DFT results

O5 Ta2 [Pbam, #55] | MACE-MPA-0 (machine-learned potential) (remark: doubtful: it relaxed to a cell whose proportions differ from the given one's by over 8%) | conventional cell volume: 243.2 Å³ | number of formula units Z: 2